DFT results

crystal; space group; case; method; remark; result
Ni4Ga3Si; R3; -; DFT (r2SCAN); -; "elastic modulus c11 277 GPa; elastic modulus c12 118 GPa; elastic modulus c13 120 GPa; elastic modulus c33 292 GPa; elastic modulus c44 83.9 GPa; elastic modulus c14 6.3 GPa"
Ba4PdAs2 (211); No. 122; -; r²SCAN+rVV10; perhaps lowered by a distortion; E_surf 0.66 J/m^2
SnHgZn2S4; I-42m; -1% biaxial strain in the (001) plane; DFT (r2SCAN); -; "orientationally averaged effective hole mass (harmonic average) 1.499 m₀; energy relative to the unstrained structure 0.633 meV atom⁻¹; average in-plane normal stress (+ tensile, − compressive) -0.494 GPa"
C11H19Cl2FeN2PS; No. 2; -; r²SCAN+rVV10; -; "iron electric field gradient (Vzz) 16.0 ×10²¹ V/m²; η of the EFG at Fe 0.28; phosphorus electric field gradient (Vzz) 5.94 ×10²¹ V/m²; η of the EFG at P 0.63; sulfur electric field gradient (Vzz) 17.9 ×10²¹ V/m²; η of the EFG at S 0.36"
Bi12SnO20; I23; -; DFT (r2SCAN); -; frequency of the lowest Γ-point optical mode (negative values denote imaginary frequencies) 46.22 cm-1
KCaBO3; No. 15; -; DFT (r2SCAN); -; cell volume per atom 13.4 Å³/atom
NiAl3; Cmcm; -; DFT (r2SCAN); -; "spectral extent of optical hyperbolicity 0.00 eV; interband ε2 averaged over 800–2500 nm 47"
W6Mo3Cr; No. 11; -; DFT (r2SCAN); -; "minimum tungsten–chromium bond distance d_min 2.63 Å; minimum tungsten–molybdenum bond distance d_min 2.68 Å; closest W–W contact distance 2.69 Å"
HfFeAs; No. 129; -; DFT (r2SCAN); -; "Néel point 1370 K; magnetic ordering temperature in the mean-field approximation 2210 K; Curie–Weiss temperature 2060 K; magnon energy bandwidth 810 meV; maximum magnon velocity v_max 25 km/s"
CaMg4Sn5; No. 123; -; DFT (r2SCAN); elastically unstable; "elastic modulus c11 30.5 GPa; elastic modulus c12 66.6 GPa; elastic modulus c13 42.6 GPa; elastic modulus c33 61.7 GPa; elastic modulus c44 6.6 GPa; elastic modulus c66 11.9 GPa"
Li3UO4; No. 139; +3% [100] uniaxial strain, lateral dimensions fixed; DFT (PBEsol); -; frequency of the lowest Γ-point optical mode (negative values denote imaginary frequencies) 128.7 cm-1
Pr8CoGa3; No. 186; -; DFT (r2SCAN); -; "average atomic basin volume of praseodymium from Bader analysis 26.0 Å³; average atomic basin volume of cobalt from Bader analysis 28.2 Å³; average atomic basin volume of gallium from Bader analysis 35.1 Å³"
zinc tin trioxide; No. 167; -; DFT (r2SCAN); -; splitting of the top two valence bands 0.00 eV
Na3Cr2USe6; No. 12; -; DFT (r2SCAN); -; occupied Se 4p band center relative to the Fermi level -3.55 eV
C7H5N3S6; No. 2; -; r²SCAN+D3(BJ); -; orientationally averaged effective hole mass (harmonic average) 1.353 m₀
AgCu2; No. 63; -; optB88-vdW; -; calculated energy band gap 0.00 eV